Simulation summary

We ran DFT-r2SCAN on CuPd₆Sb₂ (space group C2/m, #12) and found that its energy above hull is 37 meV/atom, its cohesive energy is 4.08 eV/atom, its states at Fermi level is 0.38 per eV per atom, its unenhanced Sommerfeld coefficient is 8.10 mJ/(mol K²), its density is 11 g/cm³ and its formation energy with spin-orbit coupling is -0.345 eV/atom.

We ran r2SCAN+rVV10 on BaBiCuSe₃ (space group P2₁/m, #11) and found that its isochoric heat capacity (50 K) is 76.8 J/(mol K), its isochoric heat capacity (100 K) is 121.8 J/(mol K), its isochoric heat capacity (200 K) is 141.6 J/(mol K), its isochoric heat capacity (298 K) is 145.8 J/(mol K), its isochoric heat capacity (600 K) is 148.8 J/(mol K) and its isochoric heat capacity (1000 K) is 149.4 J/(mol K).

When Ir2CoPt (space group P4mm) is calculated with PBEsol+DMFT, the electronic heat capacity coefficient γ is 19.876 mJ/(mol K²).

We ran PBEsol+DMFT on C₄Nb₄Ta (space group I4/m, #87) and found that its electronic heat capacity coefficient γ is 7.686 mJ/(mol K²).

When MoCoGa (space group I4mm) is calculated with PBEsol+DMFT, the electronic heat capacity coefficient γ is 8.613 mJ/(mol K²).

When CePd₂Sn₄ (space group Cmcm, #63) is calculated with DFT-r2SCAN, the energy above hull is 3 meV/atom, the cohesive energy is 4.19 eV/atom, the states at Fermi level is 0.42 per eV per atom, the unenhanced Sommerfeld coefficient is 7.00 mJ/(mol K²), the density is 8.54 g/cm³ and the formation energy with spin-orbit coupling is -0.587 eV/atom.

When AlMg₅Zn₆ (space group Immm, #71) is calculated with DFT-r2SCAN, the energy above hull is 90 meV/atom, the cohesive energy is 1.79 eV/atom, the states at Fermi level is 0.29 per eV per atom, the unenhanced Sommerfeld coefficient is 8.2 mJ/(mol K²) and the density is 4.40 g/cm³.

We ran r2SCAN+rVV10 on amorphous InSbTe (atomic ratio In:Sb:Te = 19:49:32) (remark: a learned potential made the glass) and found that its vibrational entropy at 300 K is 5.99 k_B per atom and its zero-point energy is 17.2 meV/atom.

When NSb₃Ti₅ (space group P6₃/mcm, #193) is calculated with DFT-r2SCAN, the energy above hull is 49 meV/atom, the cohesive energy is 4.82 eV/atom, the states at Fermi level is 0.69 per eV per atom, the unenhanced Sommerfeld coefficient is 14.67 mJ/(mol K²), the density is 6.82 g/cm³ and the formation energy with spin-orbit coupling is -0.831 eV/atom.

When BBaLiO₃ (space group P2₁/c, #14) is calculated with DFT-r2SCAN, the vibrational entropy (50 K) is 9.6 J/(mol K), the vibrational entropy (100 K) is 33.6 J/(mol K), the vibrational entropy (200 K) is 79.2 J/(mol K), the vibrational entropy (298 K) is 117.0 J/(mol K), the vibrational entropy (600 K) is 199.2 J/(mol K) and the vibrational entropy (1000 K) is 268.8 J/(mol K).

We ran DFT-r2SCAN on Ba₂Cu₅LaS₆ (space group C2/m, #12) and found that its isochoric heat capacity (50 K) is 123 J/(mol K), its isochoric heat capacity (100 K) is 231 J/(mol K), its isochoric heat capacity (200 K) is 307 J/(mol K), its isochoric heat capacity (298 K) is 329 J/(mol K), its isochoric heat capacity (600 K) is 344 J/(mol K) and its isochoric heat capacity (1000 K) is 347 J/(mol K).

We ran DFT-r2SCAN on LiNbO2 (space group R3m) and found that its isochoric heat capacity (50 K) is 3.6 J/(mol K), its isochoric heat capacity (100 K) is 19.2 J/(mol K), its isochoric heat capacity (200 K) is 54.8 J/(mol K), its isochoric heat capacity (298 K) is 74.0 J/(mol K), its isochoric heat capacity (600 K) is 92.0 J/(mol K) and its isochoric heat capacity (1000 K) is 96.8 J/(mol K).

When LuNiSi (space group I4₁md, #109) is calculated with PBEsol+DMFT, the electronic heat capacity coefficient γ is 4.623 mJ/(mol K²).

We ran r2SCAN+rVV10 on amorphous Ti51W22Si15Nb12 oxide (remark: a learned potential made the glass) and found that its vibrational entropy at 300 K is 2.16 k_B per atom and its zero-point energy is 78.7 meV/atom.

We ran a learned potential, harmonic, on a structure that the potential relaxed and DFT didn't on Al4CO4 (space group Cmc21) and found that its ratio of the lowest phonon gap's upper edge to its lower (1 if there is no gap) by a learned potential is 1, its zero-point energy by a learned potential is 94.0 meV per atom and its vibrational entropy at 298 K by a learned potential is 108.0 J/(mol K).

When HfNScZr₂ (space group P4/mmm, #123) is calculated with DFT-r2SCAN, the energy above hull is 135 meV/atom, the cohesive energy is 6.07 eV/atom, the states at Fermi level is 0.86 per eV per atom, the unenhanced Sommerfeld coefficient is 10.20 mJ/(mol K²), the density is 7.40 g/cm³ and the formation energy with spin-orbit coupling is -0.763 eV/atom.

We ran DFT-r2SCAN on Au14InAl (space group Amm2) and found that its energy above hull is 31 meV/atom, its cohesive energy is 3.44 eV/atom, its states at Fermi level is 0.29 per eV per atom, its unenhanced Sommerfeld coefficient is 10.9 mJ/(mol K²), its density is 17.06 g/cm³ and its formation energy with spin-orbit coupling is -0.073 eV/atom.

When AgAu₂Ca₆ (space group Immm, #71) is calculated with DFT-r2SCAN, the energy above hull is 44 meV/atom, the cohesive energy is 2.94 eV/atom, the states at Fermi level is 0.71 per eV per atom, the unenhanced Sommerfeld coefficient is 15.03 mJ/(mol K²), the density is 4.52 g/cm³ and the formation energy with spin-orbit coupling is -0.481 eV/atom.

We ran PBEsol, harmonic on Sn₂Ta (space group Fddd, #70) and found that its ratio of the lowest phonon gap's upper edge to its lower (1 if there is no gap) by PBEsol is 1, its zero-point energy by PBEsol is 22.4 meV per atom and its vibrational entropy at 298 K by PBEsol is 122.1 J/(mol K).

We ran DFT-r2SCAN on Ti2FePd9 (space group P4/mmm) and found that its energy above hull is 0.0 meV/atom, its cohesive energy is 4.75 eV/atom, its states at Fermi level is 0.26 per eV per atom, its unenhanced Sommerfeld coefficient is 7.2 mJ/(mol K²) and its density is 10.48 g/cm³.

We ran PBEsol+DMFT on the (001) facet of MoW₂ (space group Cmcm, #63) (film thickness 4.5 Å) and found that its electronic heat capacity coefficient γ is 6.291 mJ/(mol K²).

We ran DFT-r2SCAN on V2Ni3Ir4 (space group C2/m) and found that its energy above hull is 66 meV/atom, its cohesive energy is 6.08 eV/atom, its states at Fermi level is 0.93 per eV per atom, its unenhanced Sommerfeld coefficient is 19.62 mJ/(mol K²), its density is 15.15 g/cm³ and its formation energy with spin-orbit coupling is -0.334 eV/atom.

We ran DFT-r2SCAN on B₄Ca₂NiRh₄ (space group Fmmm, #69) and found that its energy above hull is 5 meV/atom, its cohesive energy is 5.67 eV/atom, its states at Fermi level is 0.10 per eV per atom, its unenhanced Sommerfeld coefficient is 2.6 mJ/(mol K²) and its density is 6.88 g/cm³.

When Al₂Au₃ (space group Pnma, #62) is calculated with DFT-r2SCAN, the energy above hull is 7 meV/atom, the cohesive energy is 3.85 eV/atom, the states at Fermi level is 0.21 per eV per atom, the unenhanced Sommerfeld coefficient is 2.45 mJ/(mol K²), the density is 12.11 g/cm³ and the formation energy with spin-orbit coupling is -0.385 eV/atom.

We ran DFT-r2SCAN on TbMn2Si2 (space group I4/mmm) and found that its heat capacity at constant pressure at 300 K is 116.0 J/(mol K), its specific heat at 300 K is 0.357 J/(g K) and its electrons part of heat capacity is 2.0 J/(mol K).

When cerussite (PbCO3) (space group Pnma) is calculated with DFT-r2SCAN, the isochoric heat capacity (50 K) is 31.5 J/(mol K), the isochoric heat capacity (100 K) is 55.0 J/(mol K), the isochoric heat capacity (200 K) is 72.5 J/(mol K), the isochoric heat capacity (298 K) is 83.5 J/(mol K), the isochoric heat capacity (600 K) is 105.0 J/(mol K) and the isochoric heat capacity (1000 K) is 116.0 J/(mol K). In experiments on it, the heat capacity is 87.4 J/(mol K) (orthorhombic, 298 K).

We ran DFT-r2SCAN on AgCu₂Sc₃ (space group P4/mmm, #123) and found that its energy above hull is 2 meV/atom, its cohesive energy is 4.06 eV/atom, its states at Fermi level is 0.66 per eV per atom, its unenhanced Sommerfeld coefficient is 9.30 mJ/(mol K²) and its density is 5.71 g/cm³.

When BrCsK₈ (space group P3m1, #156) is calculated with r2SCAN, harmonic, at constant volume (remark: relaxed again to a volume 8% larger than its try's), the harmonic heat capacity at 298 K by r2SCAN is 248 J/(mol K).

We ran DFT-r2SCAN on Ba₃InPt₈ (space group R3m, #160) and found that its energy above hull is 34 meV/atom, its cohesive energy is 5.24 eV/atom, its states at Fermi level is 0.28 per eV per atom, its unenhanced Sommerfeld coefficient is 7.8 mJ/(mol K²), its density is 14.11 g/cm³ and its formation energy with spin-orbit coupling is -0.699 eV/atom.

When the (110) facet of MoN₂W₂Zr (space group P4mm, #99) (film thickness 6.4 Å) is calculated with PBEsol+DMFT, the electronic heat capacity coefficient γ is 10.602 mJ/(mol K²).

We ran PBEsol+DMFT on Rh₂TaW₃ (space group Cmmm, #65) and found that its electronic heat capacity coefficient γ is 7.956 mJ/(mol K²).

When 5H-AlCaSi is calculated with DFT-r2SCAN, the isochoric heat capacity (50 K) is 15.0 J/(mol K), the isochoric heat capacity (100 K) is 38.4 J/(mol K), the isochoric heat capacity (200 K) is 59.4 J/(mol K), the isochoric heat capacity (298 K) is 66.9 J/(mol K), the isochoric heat capacity (600 K) is 72.6 J/(mol K) and the isochoric heat capacity (1000 K) is 74.1 J/(mol K).